| compound | symmetry | system | method | remark | result |
|---|---|---|---|---|---|
| monoclinic lanthanum dititanate | - | H<sub>i</sub> | DD-RSH-CAM | - | zero-phonon line energy E<sub>ZPL</sub> for capture of a hole by the defect with charge 0 4.38 eV; Franck-Condon shift d<sub>FC</sub> for capture of a hole by a center of charge 0 1.24 eV; ⟨ħω⟩ (h⁺ capture, initial q = 0) 87 meV; lower limit of the Huang-Rhys parameter for hole capture at q = 0 14.2; free-to-bound emission peak (radiative hole capture, initial q = 0) 3.14 eV |
| goethite (iron oxyhydroxide) | - | - | r²SCAN+U | - | F<sub>vib</sub>(50 K) 130 meV atom⁻¹; F<sub>vib</sub>(100 K) 129 meV atom⁻¹; F<sub>vib</sub>(200 K) 124 meV atom⁻¹; F<sub>vib</sub>(298 K) 113 meV atom⁻¹; F<sub>vib</sub>(600 K) 50 meV atom⁻¹; F<sub>vib</sub>(1000 K) -82 meV atom⁻¹ |
| a-(Ta<sub>2</sub>O<sub>5</sub>)<sub>0.94</sub>(Al<sub>2</sub>O<sub>3</sub>)<sub>0.06</sub> | - | - | r²SCAN+rVV10 | a learned potential made the glass; this method failed its lab check; its conductivities tend to be low | Allen-Feldman thermal conductivity at 100 K 0.373 W m⁻¹ K⁻¹; Allen-Feldman thermal conductivity at 150 K 0.497 W m⁻¹ K⁻¹; Allen-Feldman thermal conductivity at 200 K 0.584 W m⁻¹ K⁻¹; Allen-Feldman thermal conductivity at 250 K 0.647 W m⁻¹ K⁻¹; Allen-Feldman thermal conductivity at 400 K 0.759 W m⁻¹ K⁻¹; Allen-Feldman thermal conductivity at 500 K 0.797 W m⁻¹ K⁻¹ |
| Rh6Sn5B2 | P-62m | - | r²SCAN | - | superconducting critical temperature T<sub>c</sub> at μ* = 0.10 0.00 K; superconducting critical temperature T<sub>c</sub> at μ* = 0.16 0.00 K |
| Ti<sub>4</sub>Ga<sub>2</sub>CO | P-3m1, no. 164 | - | r²SCAN | - | C 2p PDOS per atom integrated over occupied states 3.3; centre of gravity of the occupied C 2p states with respect to the Fermi energy -3.53 eV; O 2p PDOS per atom integrated over occupied states 4.9; centre of gravity of the occupied O 2p states with respect to the Fermi energy -7.92 eV |
| lithium strontium lead chloride (Li<sub>2</sub>SrPbCl<sub>6</sub>) | R3, no. 146 | - | r²SCAN shifted to the HSE06 gap with spin–orbit coupling | - | zero-frequency electronic refractive index 1.87; high-frequency relative permittivity 3.48; refractive index at 589 nm 1.91; long-wavelength refractive-index anisotropy 0.038; birefringence value (Δn) at λ = 589 nm 0.043; constringence 25 |
| L10 NiCu | - | - | r²SCAN | - | fraction of the positive contribution to thermal expansion canceled by modes with negative Grüneisen parameters at 300 K (r2SCAN) 0.00 %; orientationally averaged coefficient of linear thermal expansion α<sub>L</sub> at 300 K from fully quasiharmonic r²SCAN calculations 14.0 ppm/K |
| BaAl2Si2 | Cmcm | holes | r²SCAN with spin–orbit coupling | The undoped crystal's own electrons and holes change the coefficient by 10 μV/K or more up to 10²¹ per cm³ at 300 K, up to 10²¹ at 600 K and up to 10²¹ at 900 K, and the second set's often at heavier doping and lower temperature too. Those values, of which some even have their sign reversed, hang on the overlap, and on giving electrons and holes the same relaxation time. r2SCAN can close a real gap | S at carrier concentration 1e+20 cm⁻³ and T = 900 K -2 μV/K |
| GaB<sub>2</sub>AlN<sub>3</sub>As | Pm, no. 6 | - | SCAN | doubtful: it includes the strain energy of another functional's geometry | E<sub>form</sub> -0.49 eV atom⁻¹ |
| Ba4BiAsO | I4mm | electrons | r²SCAN with spin–orbit coupling | The undoped crystal's own electrons and holes change the coefficient by 10 μV/K or more up to 10¹⁸ per cm³ at 600 K and up to 10¹⁹ at 900 K, and the second set's often at heavier doping and lower temperature too. Those values hang on the gap, and on giving electrons and holes the same relaxation time. r2SCAN usually makes a gap too narrow. HSE06 gives these bands a gap of 0.70 eV | S at carrier concentration 1e+18 cm⁻³ and T = 300 K -340 μV/K; S at carrier concentration 1e+19 cm⁻³ and T = 300 K -160 μV/K; S at carrier concentration 1e+20 cm⁻³ and T = 300 K -50 μV/K; S at carrier concentration 1e+21 cm⁻³ and T = 300 K -36 μV/K |
| Cd2YSbO6 | R3 | - | PBEsol | - | average volume per atom 13.1 Å³/atom |
| hexagonal Co(0001) deposited on rhombohedral CsICl<sub>2</sub>(12-32) | - | - | r²SCAN+rVV10 with HSE06 band edges | this method failed a lab check: a barrier's change between two metals on one substrate | Φ<sub>Bn</sub> 0.85 eV; Φ<sub>Bp</sub> 2.35 eV |